Simulation summary

We ran HSE on Cd3Al3Bi3SeS2 (space group Cm) (remark: doubtful: the gap is so narrow that the bands may be inverted) and found that its directional harmonic mean hole mass ⟨1/mh*⟩⁻¹ is 0.078 m0.
We ran HSE on AgBOF2 (space group P21/c) and found that its theoretical bandgap is 4.22 eV.
We ran r²SCAN+rVV10 on Sn2O4Se (space group P21/c) and found that its magnetization M is 0.00 μ_B/atom.
We ran r²SCAN on La2MgPt3Ga4 (space group P-4m2) and found that its reflectance (λ = 450 nm) is 50 %, its reflectance (λ = 550 nm) is 50 %, its reflectance (λ = 633 nm) is 56 % and its reflectance (λ = 650 nm) is 58 %.
When Ga12AgLa4 (space group Im-3m) is calculated with r²SCAN, the zz component of the La electric-field-gradient tensor in its principal axis system is 7.04 ×10²¹ V/m², the EFG asymmetry (La) is 0.00, the absolute value of eQV_zz/h at the lanthanum nucleus is 35.1 MHz, the highest NQR transition frequency for La is 7.52 MHz and the zz component of the Ag electric-field-gradient tensor in its principal axis system is 0.00 ×10²¹ V/m².
When Ta5W (space group P4/mmm) is calculated with MS-PBEl, the volume per atom is 17.4 Å³/atom.
We ran r²SCAN on LaCaNS (space group R3m) and found that its density of states effective mass for electrons is 1.7 m0, its electron effective density of states (Nc) at 300 K is 5.7e+19 per cm³, its energy separation to the next conduction band is 2.10 eV, its hole effective mass is 3.0 m0, its DOS effective mass m*_DOS (holes) is 15 m0 and its hole effective density of states (Nv) at 300 K is 1.5e+21 per cm³.
When AcCaPS (space group R3m) is calculated with r²SCAN+rVV10, the electron band mass is 0.37 m0.
We ran r²SCAN+rVV10 on Sc2YTe4 (space group C2/m) and found that its formation energy is -1.51 eV atom⁻¹.
We ran r²SCAN on SnRh2LaSb (space group P4/nmm) and found that its partial DOS of Sb 5p states at EF per eV and Sb atom is 0.36.
When WAl2Te4 (space group P422) is calculated with r²SCAN+rVV10, the volume per atom is 29.8 Å³/atom.
We ran r²SCAN on Tl2Ge2O7 (space group P21/c) and found that its magnetization M is 0.00 μ_B/atom.
We ran LDA on a Hg_Zn center in AlZn2Sr4Si5 (space group P-6m2) (1 in 6) (remark: doubtful: the cells may differ in a second way, such as a distortion that only some of them made, so their differences needn't come from the stated change) and found that its DOS near EF (about ±0.4 eV) is 0.392 states/eV per atom.
When Nb2PtTe6 (space group C2/m) is calculated with r²SCAN+rVV10, the bare conduction-electron plasma energy Ep is 2.07 eV, the lowest principal unscreened plasma frequency is 0.69 eV, the lowest plasmon energy is 18.11 eV, the solar absorptance of an opaque sample is 57 %, the visible transmittance T_vis at a film thickness of 10 nm is 32 % and the bandwidth of hyperbolic dispersion is 0.10 eV.
We ran r²SCAN on ZrTa3C4 (space group Pm-3m) and found that its zz component of the Zr electric-field-gradient tensor in its principal axis system is 0.00 ×10²¹ V/m², its zz component of the Ta electric-field-gradient tensor in its principal axis system is 5.73 ×10²¹ V/m², its EFG asymmetry (Ta) is 0.00, its absolute value of eQV_zz/h at the tantalum nucleus is 439 MHz and its highest NQR transition frequency for Ta is 94.1 MHz.
When S hopping between interstitial positions in wurtzite ZnO (+2 charge state) is calculated with RPA+ on HSE06's orbitals (remark: In earlier runs, with structures that HSE06 relaxed itself, its barrier was 1.14 eV, so r2SCAN's may not suit this or the later methods; this method missed its lab check), the (0 0 1) in-plane migration barrier is 1.00 eV.
When Sb2Se3 (space group C2/m) (temperature: 600, bands: hse06, carriers: electrons, doping: 19) is calculated with AMSET without the carriers' screening of phonons (r²SCAN's bands fitted to HSE06's, with spin-orbit coupling), the electron mobility at 600 K (AMSET) is 68 cm²/(V s), the AMSET electron mobility along the second-best axis at 600 K is 89 cm²/(V s), the POP share of the total electron scattering rate at 600 K (pure crystal) is 94 %, the 1/τ_POP (electrons, pure crystal, 600 K) is 101.0 per ps, the electron mobility at n = 10¹⁹ cm⁻³ and 600 K (AMSET) is 63 cm²/(V s) and the electrical conductivity at an electron concentration of 10¹⁹ cm⁻³ and 600 K (AMSET) is 101 S/cm.
We ran HSE on SnMg2YN (space group P4/mmm) and found that its theoretical bandgap is 0.00 eV.
When RhNiZr2 (space group Amm2) is calculated with r²SCAN, the density of states at the Fermi level is 0.76 per eV per atom.
When amorphous In30Sn27Ge26Zn17 oxide is calculated with r²SCAN+rVV10 (remark: a learned potential made the glass), the density is 5.964 g/cm3, the Young's modulus is 100.163 GPa, the average cation CN is 5.239, the mean bond distance is 2.030 Å and the formation energy per atom is -1.736 eV atom⁻¹.
We ran r²SCAN on alpha-Sc and found that its one-dimensional rms displacement of Sc atoms at 0 K is 0.050 Å.
We ran r²SCAN on AcGeSbO6 (space group P-31c) and found that its 6d-projected electron count per Ac site in the occupied bands is 0.9, its occupied Ac 6d band center relative to the valence band maximum is -2.33 eV, its 5f-projected electron count per Ac site in the occupied bands is 0.4, its occupied Ac 5f band center relative to the valence band maximum is -1.77 eV, its 4s-projected electron count per Ge site in the occupied bands is 0.6 and its occupied Ge 4s band center relative to the valence band maximum is -6.83 eV.
We ran r²SCAN on L12 AlCu3 (space group Pm-3m) and found that its (1/ρ)(dρ/dT) at 300 K is 0.37 % per K, its 77 K resistivity is 0.61 uOhm cm, its lowest 8 nm nanowire resistivity among the three axes at 300 K is 13 uOhm cm, its current-weighted electron mean free path at 300 K is 19 nm, its transport relaxation time τtr (Drude model, 300 K) is 15 fs and its electronic part of the thermal conductivity at 300 K derived from the electrical resistivity via the W–F law is 180 W m-1 K-1.
When ZrYPSe (space group R3m) is calculated with GGA-PBEsol, the volume per atom is 20.7 Å³/atom.